| crystal | space group | system | method | result |
|---|---|---|---|---|
| AlSeCl | Pmmn | at 2 GPa | DD-r2SCANH | computed E<sub>g</sub>^dir 2.851 eV |
| Ba2Co2ClF7 | P21/m | at 300 K | r2SCAN+U | median MFP of heat-carrying phonons 7.1 nm; v<sub>median</sub> of heat-carrying phonons 2.2 km s⁻¹; median heat-carrier lifetime 3.3 ps |